Simulation summary

formula  symmetry  method  intrinsic electrical conductivity in the most conductive direction divided by the relaxation time at 900 K [×10¹⁸ per Ω m s]  undoped σ/τ along the second-best conducting axis at 900 K [×10¹⁸ per Ω m s]  electrical conductivity divided by relaxation time (undoped, third-best conducting axis, 900 K) [×10¹⁸ per Ω m s]
protactinium oxytribromide (PaOBr3)  No. 12  r2SCAN+SOC  0.00029  4.7e-05  2.7e-05